DFT results

- MnSnO4 (I-4m2): r²SCAN+U energy above hull (E_hull) 147 meV atom⁻¹, N(E_F) 0.017 per eV per atom, bare linear specific-heat coefficient γ_b 0.24 mJ/(mol K²), crystal density 5.46 g/cm3, formation energy per atom including spin-orbit coupling -1.758 eV atom⁻¹
- SrZn₄Si₃ (P4/mmm, No. 123): r2SCAN meta-GGA energy above hull (E_hull) 61 meV atom⁻¹, E_coh 2.90 eV atom⁻¹, N(E_F) 0.24 per eV per atom, bare linear specific-heat coefficient γ_b 4.56 mJ/(mol K²), crystal density 4.98 g/cm3
- SrLa₂Se₄ (I-42d, No. 122): r²SCAN+rVV10 molar heat capacity at constant volume at 50 K 73.5 J/(mol K), molar heat capacity at constant volume at 100 K 134.4 J/(mol K), molar heat capacity at constant volume at 200 K 163.1 J/(mol K), molar heat capacity at constant volume at 298 K 169.4 J/(mol K), molar heat capacity at constant volume at 600 K 173.6 J/(mol K), molar heat capacity at constant volume at 1000 K 174.3 J/(mol K)
- MgScNO (P4/mmm): DFT (PBEsol) standard entropy at 298.15 K 61.60 J/(mol K)